{"compound": "PdNi7Si8", "space_group": "P-1, #2", "method": "DFT-r2SCAN", "vibrational free energy (50 K) [meV/atom]": 47, "vibrational free energy (100 K) [meV/atom]": 46, "vibrational free energy (200 K) [meV/atom]": 35, "vibrational free energy (298 K) [meV/atom]": 15, "vibrational free energy (600 K) [meV/atom]": -87, "vibrational free energy (1000 K) [meV/atom]": -280}
{"compound": "MgCa2N2", "space_group": "P21/c, #14", "method": "DFT-r2SCAN", "vibrational free energy (50 K) [meV/atom]": 58, "vibrational free energy (100 K) [meV/atom]": 56, "vibrational free energy (200 K) [meV/atom]": 48, "vibrational free energy (298 K) [meV/atom]": 31, "vibrational free energy (600 K) [meV/atom]": -58, "vibrational free energy (1000 K) [meV/atom]": -234}
{"compound": "YSbF8", "space_group": "P21/m, #11", "method": "DFT-r2SCAN", "vibrational free energy (50 K) [meV/atom]": 55, "vibrational free energy (100 K) [meV/atom]": 53, "vibrational free energy (200 K) [meV/atom]": 41, "vibrational free energy (298 K) [meV/atom]": 20, "vibrational free energy (600 K) [meV/atom]": -82, "vibrational free energy (1000 K) [meV/atom]": -273}
{"compound": "Cr2Ca2O7", "space_group": "C2/m, #12", "method": "r2SCAN+U", "vibrational free energy (50 K) [meV/atom]": 66, "vibrational free energy (100 K) [meV/atom]": 64, "vibrational free energy (200 K) [meV/atom]": 53, "vibrational free energy (298 K) [meV/atom]": 35, "vibrational free energy (600 K) [meV/atom]": -58, "vibrational free energy (1000 K) [meV/atom]": -237}
{"compound": "NiSnB2O6", "space_group": "R-3, #148", "method": "r2SCAN+U", "vibrational free energy (50 K) [meV/atom]": 102, "vibrational free energy (100 K) [meV/atom]": 101, "vibrational free energy (200 K) [meV/atom]": 96, "vibrational free energy (298 K) [meV/atom]": 85, "vibrational free energy (600 K) [meV/atom]": 21, "vibrational free energy (1000 K) [meV/atom]": -113}
{"compound": "FeBa2O3F", "space_group": "P4/nmm, #129", "method": "r2SCAN+U", "vibrational free energy (50 K) [meV/atom]": 45, "vibrational free energy (100 K) [meV/atom]": 43, "vibrational free energy (200 K) [meV/atom]": 29, "vibrational free energy (298 K) [meV/atom]": 5, "vibrational free energy (600 K) [meV/atom]": -107, "vibrational free energy (1000 K) [meV/atom]": -313}
{"compound": "pyrite-type PdN2", "method": "DFT-r2SCAN", "vibrational free energy (50 K) [meV/atom]": 78, "vibrational free energy (100 K) [meV/atom]": 77, "vibrational free energy (200 K) [meV/atom]": 67, "vibrational free energy (298 K) [meV/atom]": 50, "vibrational free energy (600 K) [meV/atom]": -37, "vibrational free energy (1000 K) [meV/atom]": -206}
{"compound": "AgIn4AlSe8", "space_group": "P-42m", "method": "r2SCAN+rVV10", "vibrational free energy (50 K) [meV/atom]": 25, "vibrational free energy (100 K) [meV/atom]": 19, "vibrational free energy (200 K) [meV/atom]": -6, "vibrational free energy (298 K) [meV/atom]": -42, "vibrational free energy (600 K) [meV/atom]": -197, "vibrational free energy (1000 K) [meV/atom]": -461}
{"compound": "TiW3", "space_group": "Immm", "method": "DFT-r2SCAN", "vibrational free energy (50 K) [meV/atom]": 33, "vibrational free energy (100 K) [meV/atom]": 31, "vibrational free energy (200 K) [meV/atom]": 14, "vibrational free energy (298 K) [meV/atom]": -13, "vibrational free energy (600 K) [meV/atom]": -139, "vibrational free energy (1000 K) [meV/atom]": -365}
{"compound": "Cr2C3N6", "space_group": "R-3c, #167", "method": "DFT-r2SCAN", "vibrational free energy (50 K) [meV/atom]": 117, "vibrational free energy (100 K) [meV/atom]": 116, "vibrational free energy (200 K) [meV/atom]": 111, "vibrational free energy (298 K) [meV/atom]": 101, "vibrational free energy (600 K) [meV/atom]": 38, "vibrational free energy (1000 K) [meV/atom]": -93}
{"compound": "AuAgSe4", "space_group": "P2/c, #13", "method": "DFT-r2SCAN", "vibrational free energy (50 K) [meV/atom]": 22, "vibrational free energy (100 K) [meV/atom]": 16, "vibrational free energy (200 K) [meV/atom]": -11, "vibrational free energy (298 K) [meV/atom]": -49, "vibrational free energy (600 K) [meV/atom]": -209, "vibrational free energy (1000 K) [meV/atom]": -482}
{"compound": "In5AuS8", "space_group": "F-43m, #216", "method": "DFT-r2SCAN", "vibrational free energy (50 K) [meV/atom]": 33, "vibrational free energy (100 K) [meV/atom]": 28, "vibrational free energy (200 K) [meV/atom]": 8, "vibrational free energy (298 K) [meV/atom]": -23, "vibrational free energy (600 K) [meV/atom]": -160, "vibrational free energy (1000 K) [meV/atom]": -400}
{"compound": "PbCo2H3P3O9", "space_group": "Cm, #8", "method": "r2SCAN+U", "vibrational free energy (50 K) [meV/atom]": 112, "vibrational free energy (100 K) [meV/atom]": 110, "vibrational free energy (200 K) [meV/atom]": 101, "vibrational free energy (298 K) [meV/atom]": 85, "vibrational free energy (600 K) [meV/atom]": 8, "vibrational free energy (1000 K) [meV/atom]": -143}
{"compound": "SrMg(SO4)2", "space_group": "R-3", "method": "DFT-r2SCAN", "vibrational free energy (50 K) [meV/atom]": 92, "vibrational free energy (100 K) [meV/atom]": 91, "vibrational free energy (200 K) [meV/atom]": 82, "vibrational free energy (298 K) [meV/atom]": 67, "vibrational free energy (600 K) [meV/atom]": -11, "vibrational free energy (1000 K) [meV/atom]": -165}
{"compound": "AuAgBa4O6", "space_group": "Cmcm, #63", "method": "DFT-r2SCAN", "vibrational free energy (50 K) [meV/atom]": 41, "vibrational free energy (100 K) [meV/atom]": 37, "vibrational free energy (200 K) [meV/atom]": 19, "vibrational free energy (298 K) [meV/atom]": -8, "vibrational free energy (600 K) [meV/atom]": -133, "vibrational free energy (1000 K) [meV/atom]": -357}
{"compound": "KAuI4O12", "space_group": "C2, #5", "method": "DFT-r2SCAN", "vibrational free energy (50 K) [meV/atom]": 61, "vibrational free energy (100 K) [meV/atom]": 58, "vibrational free energy (200 K) [meV/atom]": 43, "vibrational free energy (298 K) [meV/atom]": 20, "vibrational free energy (600 K) [meV/atom]": -85, "vibrational free energy (1000 K) [meV/atom]": -281}
{"compound": "InSe3", "space_group": "P1, #1", "method": "r2SCAN+rVV10", "vibrational free energy (50 K) [meV/atom]": 23, "vibrational free energy (100 K) [meV/atom]": 16, "vibrational free energy (200 K) [meV/atom]": -10, "vibrational free energy (298 K) [meV/atom]": -48, "vibrational free energy (600 K) [meV/atom]": -208, "vibrational free energy (1000 K) [meV/atom]": -479}
{"compound": "SnCa4Te5", "space_group": "I4/mmm, #139", "method": "r2SCAN+rVV10", "vibrational free energy (50 K) [meV/atom]": 20, "vibrational free energy (100 K) [meV/atom]": 14, "vibrational free energy (200 K) [meV/atom]": -13, "vibrational free energy (298 K) [meV/atom]": -52, "vibrational free energy (600 K) [meV/atom]": -214, "vibrational free energy (1000 K) [meV/atom]": -489}
{"compound": "HfCoF6", "space_group": "R-3, #148", "method": "r2SCAN+U", "vibrational free energy (50 K) [meV/atom]": 49, "vibrational free energy (100 K) [meV/atom]": 46, "vibrational free energy (200 K) [meV/atom]": 32, "vibrational free energy (298 K) [meV/atom]": 9, "vibrational free energy (600 K) [meV/atom]": -101, "vibrational free energy (1000 K) [meV/atom]": -305}
{"compound": "K2SO3", "space_group": "P-3m1, #164", "method": "DFT-r2SCAN", "vibrational free energy (50 K) [meV/atom]": 60, "vibrational free energy (100 K) [meV/atom]": 56, "vibrational free energy (200 K) [meV/atom]": 38, "vibrational free energy (298 K) [meV/atom]": 12, "vibrational free energy (600 K) [meV/atom]": -105, "vibrational free energy (1000 K) [meV/atom]": -315}
{"compound": "Y5Si3", "space_group": "P63/mcm, #193", "method": "DFT-r2SCAN", "vibrational free energy (50 K) [meV/atom]": 31, "vibrational free energy (100 K) [meV/atom]": 27, "vibrational free energy (200 K) [meV/atom]": 9, "vibrational free energy (298 K) [meV/atom]": -21, "vibrational free energy (600 K) [meV/atom]": -154, "vibrational free energy (1000 K) [meV/atom]": -390}
{"compound": "Ga2Te3", "space_group": "Imm2, #44", "method": "r2SCAN+rVV10", "vibrational free energy (50 K) [meV/atom]": 22, "vibrational free energy (100 K) [meV/atom]": 15, "vibrational free energy (200 K) [meV/atom]": -13, "vibrational free energy (298 K) [meV/atom]": -51, "vibrational free energy (600 K) [meV/atom]": -214, "vibrational free energy (1000 K) [meV/atom]": -490}
{"compound": "LaRbO2", "space_group": "R-3m, #166", "method": "DFT-r2SCAN", "vibrational free energy (50 K) [meV/atom]": 37, "vibrational free energy (100 K) [meV/atom]": 33, "vibrational free energy (200 K) [meV/atom]": 15, "vibrational free energy (298 K) [meV/atom]": -13, "vibrational free energy (600 K) [meV/atom]": -141, "vibrational free energy (1000 K) [meV/atom]": -370}
{"compound": "RbEuO2", "space_group": "R-3m", "method": "DFT-r2SCAN", "vibrational free energy (50 K) [meV/atom]": 39, "vibrational free energy (100 K) [meV/atom]": 35, "vibrational free energy (200 K) [meV/atom]": 18, "vibrational free energy (298 K) [meV/atom]": -8, "vibrational free energy (600 K) [meV/atom]": -132, "vibrational free energy (1000 K) [meV/atom]": -354}
{"compound": "Na3CoC2O6Cl", "space_group": "Fd-3, #203", "method": "r2SCAN+U", "vibrational free energy (50 K) [meV/atom]": 85, "vibrational free energy (100 K) [meV/atom]": 83, "vibrational free energy (200 K) [meV/atom]": 73, "vibrational free energy (298 K) [meV/atom]": 55, "vibrational free energy (600 K) [meV/atom]": -34, "vibrational free energy (1000 K) [meV/atom]": -203}
{"compound": "epsilon-MoO3", "method": "r2SCAN+rVV10", "vibrational free energy (50 K) [meV/atom]": 77, "vibrational free energy (100 K) [meV/atom]": 75, "vibrational free energy (200 K) [meV/atom]": 67, "vibrational free energy (298 K) [meV/atom]": 51, "vibrational free energy (600 K) [meV/atom]": -31, "vibrational free energy (1000 K) [meV/atom]": -194}
{"compound": "NaBa2IO6", "space_group": "Fm-3m", "method": "DFT-r2SCAN", "vibrational free energy (50 K) [meV/atom]": 59, "vibrational free energy (100 K) [meV/atom]": 56, "vibrational free energy (200 K) [meV/atom]": 44, "vibrational free energy (298 K) [meV/atom]": 23, "vibrational free energy (600 K) [meV/atom]": -78, "vibrational free energy (1000 K) [meV/atom]": -268}
{"compound": "Al8CoZn3O16", "space_group": "P-4m2, #115", "method": "r2SCAN+U", "vibrational free energy (50 K) [meV/atom]": 84, "vibrational free energy (100 K) [meV/atom]": 84, "vibrational free energy (200 K) [meV/atom]": 79, "vibrational free energy (298 K) [meV/atom]": 69, "vibrational free energy (600 K) [meV/atom]": 5, "vibrational free energy (1000 K) [meV/atom]": -133}
{"compound": "IrSrBa2O6", "space_group": "C2/m, #12", "method": "DFT-r2SCAN", "vibrational free energy (50 K) [meV/atom]": 52, "vibrational free energy (100 K) [meV/atom]": 49, "vibrational free energy (200 K) [meV/atom]": 33, "vibrational free energy (298 K) [meV/atom]": 9, "vibrational free energy (600 K) [meV/atom]": -102, "vibrational free energy (1000 K) [meV/atom]": -307}
{"compound": "NaLuCl4", "space_group": "Pbcn", "method": "r2SCAN+rVV10", "vibrational free energy (50 K) [meV/atom]": 27, "vibrational free energy (100 K) [meV/atom]": 22, "vibrational free energy (200 K) [meV/atom]": -1, "vibrational free energy (298 K) [meV/atom]": -35, "vibrational free energy (600 K) [meV/atom]": -182, "vibrational free energy (1000 K) [meV/atom]": -436}
{"compound": "KCO2N3", "space_group": "P21/c, #14", "method": "DFT-r2SCAN", "vibrational free energy (50 K) [meV/atom]": 105, "vibrational free energy (100 K) [meV/atom]": 102, "vibrational free energy (200 K) [meV/atom]": 88, "vibrational free energy (298 K) [meV/atom]": 68, "vibrational free energy (600 K) [meV/atom]": -24, "vibrational free energy (1000 K) [meV/atom]": -194}
{"compound": "Cd4CsAs3", "space_group": "P4/mmm, #123", "method": "r2SCAN+rVV10", "vibrational free energy (50 K) [meV/atom]": 17, "vibrational free energy (100 K) [meV/atom]": 9, "vibrational free energy (200 K) [meV/atom]": -23, "vibrational free energy (298 K) [meV/atom]": -66, "vibrational free energy (600 K) [meV/atom]": -242, "vibrational free energy (1000 K) [meV/atom]": -536}